Calculated properties

Formula  Symmetry  Method  Result
TaP  I4₁md, No. 109  GGA-PBEsol  unit cell volume 124.0 Å³; number of atoms in the cell 8; volume per atom 15.50 Å³
Hf₃PdO  Cmcm, No. 63  HSE  unit cell volume 329.6 Å³; number of atoms in the cell 20
Zn4S3Se  Pm  Stillinger-Weber (force field)  unit cell volume 165.9 Å³; number of formula units Z 1; volume per atom 20.73 Å³
CaMgPt₂Al  I4̄m2, No. 119  r²SCAN  unit cell volume 194.6 Å³; number of atoms in the cell 10
Zr₂TaNb₅S₁₂  P1, No. 1  TM  unit cell volume (20 atoms) 415.2 Å³; volume per atom 20.76 Å³
TlBH₄  P4₂/nmc, No. 137  r2SCAN0  unit cell volume 156.6 Å³; number of formula units Z 2
TiGe2  Cmcm  r²SCAN  unit cell volume 192.7 Å³; number of formula units Z 4
Ba₃Au₄Sn₄  Immm, No. 71  r²SCAN  unit cell volume (Z = 2) 643.9 Å³
Al₈BGe₅  R3̄m, No. 166  PET-OMat-S (machine-learned potential)  unit cell volume (hexagonal axes, 42 atoms) 872.9 Å³; volume per atom 20.78 Å³
TaGeSi  P3212  PET-MAD-S 1.6 (machine-learned potential)  unit cell volume (9 atoms) 135.4 Å³
Li2AgAl  Fm-3m  GGA-PBEsol  unit cell volume 235.6 Å³; number of formula units Z 4; volume per atom 14.73 Å³
CsPr₂LuRe₂O₁₂  R3̄, No. 148  r2SCAN0  unit cell volume (hexagonal axes) 1006 Å³; number of atoms in the cell 54